First-principles data

1. Hf3Pd2N in Cmmm: r2SCAN E_above_hull 116 meV atom⁻¹, energy of cohesion 6.36 eV per atom, density of states at the Fermi level 0.64 per eV per atom, Sommerfeld constant without mass enhancement 9.06 mJ/(mol K²), density 13.14 g/cm3, formation energy per atom including spin-orbit coupling -1.014 eV per atom
2. AuCu3-type Pd$_{3}$Yb: r2SCAN E_above_hull 0.0 meV atom⁻¹, energy of cohesion 4.31 eV per atom, density of states at the Fermi level 1.72 per eV per atom, Sommerfeld constant without mass enhancement 16.20 mJ/(mol K²), density 12.08 g/cm3, formation energy per atom including spin-orbit coupling -0.749 eV per atom
3. La4C2Se in R-3m: r²SCAN+rVV10 E_above_hull 42 meV atom⁻¹, energy of cohesion 5.80 eV per atom, density of states at the Fermi level 0.52 per eV per atom, Sommerfeld constant without mass enhancement 8.54 mJ/(mol K²), density 5.90 g/cm3
4. PdNiYGe$_{2}$ in #119: r2SCAN E_above_hull 35 meV atom⁻¹, energy of cohesion 4.87 eV per atom, density of states at the Fermi level 0.58 per eV per atom, Sommerfeld constant without mass enhancement 6.80 mJ/(mol K²), density 7.74 g/cm3
5. La$_{8}$As$_{3}$P$_{3}$N in #166: r²SCAN+rVV10 E_above_hull 70 meV atom⁻¹, energy of cohesion 5.51 eV per atom, density of states at the Fermi level 0.40 per eV per atom, Sommerfeld constant without mass enhancement 14.1 mJ/(mol K²), density 5.53 g/cm3
6. In$_{3}$FeSc$_{3}$Ge$_{2}$ in #189: r2SCAN E_above_hull 117 meV atom⁻¹, energy of cohesion 3.98 eV per atom, density of states at the Fermi level 0.46 per eV per atom, Sommerfeld constant without mass enhancement 9.81 mJ/(mol K²), density 6.39 g/cm3
7. SnPdSe in #198: r2SCAN E_above_hull 10 meV atom⁻¹, energy of cohesion 3.81 eV per atom, density of states at the Fermi level 0.12 per eV per atom, Sommerfeld constant without mass enhancement 0.84 mJ/(mol K²), density 7.96 g/cm3, formation energy per atom including spin-orbit coupling -0.506 eV per atom
8. Au$_{2}$IrCa$_{6}$ in #14: r2SCAN E_above_hull 56 meV atom⁻¹, energy of cohesion 3.45 eV per atom, density of states at the Fermi level 0.47 per eV per atom, Sommerfeld constant without mass enhancement 9.90 mJ/(mol K²), density 5.05 g/cm3, formation energy per atom including spin-orbit coupling -0.497 eV per atom
9. RuMnBa$_{2}$O$_{6}$ in #139: r²SCAN+U E_above_hull 12 meV atom⁻¹, density of states at the Fermi level 0.05 per eV per atom, Sommerfeld constant without mass enhancement 1.3 mJ/(mol K²), density 6.74 g/cm3
10. Sc8P3Se4 in C2/m: r2SCAN E_above_hull 64 meV atom⁻¹, energy of cohesion 5.17 eV per atom, density of states at the Fermi level 0.45 per eV per atom, Sommerfeld constant without mass enhancement 16.1 mJ/(mol K²), density 4.18 g/cm3
11. CuNi$_{2}$Fe in #47: r2SCAN E_above_hull 51 meV atom⁻¹, energy of cohesion 4.51 eV per atom, density of states at the Fermi level 0.52 per eV per atom, Sommerfeld constant without mass enhancement 4.92 mJ/(mol K²), density 8.87 g/cm3
12. Rh$_{9}$CoCr$_{2}$ in #123: r2SCAN E_above_hull 13 meV atom⁻¹, energy of cohesion 5.15 eV per atom, density of states at the Fermi level 0.88 per eV per atom, Sommerfeld constant without mass enhancement 25.0 mJ/(mol K²), density 11.19 g/cm3
13. La$_{4}$CO$_{3}$ in #13: r2SCAN E_above_hull 3 meV atom⁻¹, energy of cohesion 6.38 eV per atom, density of states at the Fermi level 0.31 per eV per atom, Sommerfeld constant without mass enhancement 5.84 mJ/(mol K²), density 7.07 g/cm3
14. AlPd$_{12}$La$_{3}$ in #123: r2SCAN E_above_hull 29 meV atom⁻¹, energy of cohesion 4.79 eV per atom, density of states at the Fermi level 0.31 per eV per atom, Sommerfeld constant without mass enhancement 11.7 mJ/(mol K²), density 10.17 g/cm3
15. Ga$_{2}$RuMgSr in #123: r2SCAN E_above_hull 30 meV atom⁻¹, energy of cohesion 3.47 eV per atom, density of states at the Fermi level 0.28 per eV per atom, Sommerfeld constant without mass enhancement 3.25 mJ/(mol K²), density 5.13 g/cm3
16. CuAuF4 in I4/mcm: r2SCAN E_above_hull 194 meV atom⁻¹, energy of cohesion 3.06 eV per atom, density of states at the Fermi level 0.27 per eV per atom, Sommerfeld constant without mass enhancement 3.84 mJ/(mol K²), density 7.57 g/cm3, formation energy per atom including spin-orbit coupling -1.267 eV per atom